First-principles data

With DFT-r2SCAN, we obtain for RhCoFe₄ (C2/m, No. 12) a Fermi-level DOS projected onto Fe 3d orbitals (per eV per Fe atom) of 0.46, a Fermi-level DOS projected onto Co 3d orbitals (per eV per Co atom) of 0.18 and a Fermi-level DOS projected onto Rh 4d orbitals (per eV per Rh atom) of 0.24.
Calculations on Al0.3125Ga0.6875As/ZnS0.3125Se0.5Te0.1875 on GaAs(110) with HSE06 + SOC yield a VBM of the first layer relative to the second layer of 0.618 eV, a calculated bandgap of the first layer of 1.72 eV and a calculated bandgap of the second layer of 2.10 eV.
Calculations on Zr₄SiC₂Sb (P-6m2, No. 187) with DFT-r2SCAN yield a Re(ε) at 633 nm of 0.16 and an ε2 at 633 nm of 16.
With DFT-r2SCAN, we obtain for an Ag₂BaSiS₄(101) slab (I-42m, No. 121) a surface energy of 0.49 J m⁻².
With r²SCAN+rVV10, we obtain for In₂SiS₃ (P-1, No. 2) a calculated E_gap of 1.49 eV.
Calculations on Ca₂NF (calcium nitride fluoride) (Fd-3m, No. 227) with DFT-PBEsol yield a Hill-averaged Poisson ratio of 0.237, a longitudinal acoustic velocity (polycrystalline average) of 6.667 km s⁻¹, a shear sound speed (polycrystalline) of 3.913 km s⁻¹ and an elastic Debye temperature θD of 523.1 K.
With DFT-r2SCAN, we obtain for Al₅Pt₆Mg (C2/m, No. 12) a ρλ along the worst axis of 20.6 ×10⁻¹⁶ Ω m².
With r²SCAN shifted to the HSE06 gap, we obtain for K₂Zn(H₂P₂O₇)₂·2H₂O (P-1, No. 2) a n (λ = 589 nm, E at 46° to a) of 1.51, a principal refractive index at 589 nm (52° from b) of 1.52 and a refractive index (589 nm, 26° from c) of 1.55.
Calculations on Li_Mg in Cd₇MgTe₈ (F-43m, No. 216) with r²SCAN+rVV10 with HSE06 band edges yield a (-1/0) CTL above the VBM of 0.09 eV and a (-1/0) CTL below the CBM of 1.67 eV.
Calculations on PtNi₃ (I4/mmm, No. 139) with DFT-r2SCAN yield an enthalpy of formation of -0.09 eV/atom.
Calculations on Ta₂HfC (Cmmm, No. 65) (ordered Cmmm structure with 44% unlike-atom pairs) with BEEF-vdW (remark: doubtful: it includes the strain energy of another functional's geometry) yield an enthalpy of formation of -0.30 eV/atom.
With DFT-r2SCAN, we obtain for Zr₂Sc₂N₃ (C2/m, No. 12) a relative increase in electrical resistivity with temperature at 300 K of 0.44 % per K, a resistivity ρ at T = 77 K of 3.0 micro-ohm cm, a 300 K resistivity of a 8 nm line along the most conductive of the three axes of 63 micro-ohm cm, a current-weighted average electron MFP ⟨ℓ⟩ at 300 K of 6.2 nm, a Drude relaxation time at 300 K of 14 fs and a Wiedemann–Franz electronic thermal conductivity at 300 K of 19 W m⁻¹ K⁻¹.
With r²SCAN + SOC, we obtain for K6AuBr5 (C2/m) a magnitude of the valence-band spin splitting of 0.00 meV, a VB spin-splitting coefficient α of 0.00 eV Å, a CB spin splitting of 0.00 meV and a linear spin-splitting coefficient of the conduction band of 0.00 eV Å.
Calculations on RaPb3Cl8 (Pm-3m) with r²SCAN+rVV10 yield an E(VB) − E(VB−1) of 0.00 eV.
Calculations on interstitial O in InAlO3 (P63/mmc) with r²SCAN with HSE06 band edges (remark: further charges may be stable) yield a zero-phonon line (ZPL) for hole capture at q = -1 of 2.61 eV and a classical energy barrier for hole capture by multiphonon emission at charge -1 of 0.03 eV.
Calculations on In₄NAs₃ (P3m1, No. 156) with DFT-PBEsol yield a lowest optical-branch frequency at the BZ center (negative for an imaginary mode) of 31.49 cm⁻¹.